DFT results

According to r²SCAN, MnTi4S8 in C2/m has a magnetic moment of 0.94 μB/formula unit.
According to r2SCAN+rVV10, F6Hg3U in P-31m, No. 162 has a magnetic moment per formula unit of 1.0 μB.
According to r²SCAN, AlCrS4Zn in Imma, No. 74 has a total magnetic moment of 0.00 μB per formula unit.
At the optB86b-vdW level, CdI in P-3m1, No. 164 shows a total magnetic moment of 0.00 μB/formula unit.
According to r²SCAN, TaNi5Be2 in P4/mmm has a magnetic moment per formula unit of 0.00 μB.
According to GGA-PBEsol, Sr2Fe2O5 in Pbcm (remark: other calculations of this phase find no net moment) has a total magnetic moment of 7.98 μB/formula unit.
At the HSE level, FeIr6W in P4/mmm, No. 123 shows a net moment per formula unit of 0.00 μB.
According to r²SCAN, CrO3V in R3c, No. 161 (remark: the magnetic order is undecided) has a net magnetic moment of 1.0 μB per formula unit.
According to HSE, Fr2Mg2O12S3 in P213, No. 198 has a total magnetic moment of 0.00 μB/formula unit.
At the r²SCAN level, Zr4Ti3Co2 in C2/m shows a net magnetic moment of 0.00 μB/formula unit.
At the HSE level, BOYS in R-3, No. 148 shows a magnetic moment of 0.00 μB per formula unit.
At the r²SCAN level, Al2SiTi in I-4m2, No. 119 shows a magnetic moment of 0.00 μB per formula unit.
According to HSE, CuScSe2 in P3m1, No. 156 has a total spin moment of 0.00 μB per formula unit.
According to r²SCAN, AlSr2Zn in P21/m, No. 11 has a total spin moment of 0.41 μB/formula unit.
According to HSE, PbClF in P-62m has a net moment per formula unit of 0.00 μB.
According to r²SCAN, As2Ba2Fe2N in C2/m, No. 12 has a magnetic moment of 0.00 μB/formula unit.
At the HSEsol level, Ag8BrCl48Cs16In7 in I4/mmm, No. 139 shows a total spin moment of 0.00 μB per formula unit.
According to r²SCAN, CsMoO4Rb in P-3m1, No. 164 has a net magnetic moment per formula unit of 0.00 μB.
According to r²SCAN, CTi3 in P-6m2, No. 187 (remark: the magnetic order is undecided) has a total spin moment of 0.00 μB per formula unit.
According to r2SCAN+rVV10, Cs3Po3Sn in C2/m, No. 12 has a total spin moment of 0.00 μB/formula unit.
According to r²SCAN, Ag4AuBa10 in R-3m, No. 166 has a magnetic moment per formula unit of 0.81 μB.
At the PBEsol+SOC level, Co4Cr in I4/m, No. 87 (remark: doubtful) shows a magnetic moment per formula unit of 3.89 μB.
According to r²SCAN, Si5Yb3 in P-62m, No. 189 has a magnetic moment per formula unit of 0.00 μB.
At the vdW-DF-C09 level, fct FePt shows a net magnetic moment of 3.29 μB/formula unit.